DFT results

Crystal  Space group  Method  Result
HgSiF6  R-3  PET-OMat-S (machine-learned potential)  unit cell volume (hexagonal axes) 330.9 Å³; number of atoms in the cell 24
hexagonal ScHfN2F  P-6m2  PET-MAD-S 1.6 (machine-learned potential)  unit cell volume 65.21 Å³; number of atoms in the cell 5; volume per atom 13.04 Å³
Mo6GeSi  Pm-3  r²SCAN  unit cell volume 118.3 Å³; number of formula units Z 1
Ba2SrTi2SnO9  Cmmm  GGA-PBE  unit cell volume 399.1 Å³; number of atoms in the cell 30
monoclinic Ba2MgZnGe2  C2/m  SevenNet-0 (machine-learned potential)  unit cell volume 720.7 Å³; number of atoms in the cell 24
cubic CaLaCd2  Fm-3m  WC  unit cell volume 446.2 Å³; number of formula units Z 4
monoclinic MnFe3  P2/m  PET-OMat-S (machine-learned potential)  unit cell volume 44.76 Å³; number of formula units Z 1
Pa2AlC2  I4/mmm  r²SCAN  unit cell volume 164.4 Å³; number of atoms in the cell 10; volume per atom 16.44 Å³
zinc-blende GaSb  F-43m  r²SCAN  unit cell volume (8 atoms) 230.5 Å³
KLiTe  P63/mmc  r2SCAN+rVV10  unit cell volume 183.1 Å³; number of formula units Z 2
orthorhombic PbSi3CGe3  Pmm2  GFN1-xTB (tight binding)  unit cell volume 171.1 Å³; number of atoms in the cell 8
NbPd6Zn  P4/mmm  PET-MAD-S 1.6 (machine-learned potential)  unit cell volume (8 atoms) 119.5 Å³; volume per atom 14.94 Å³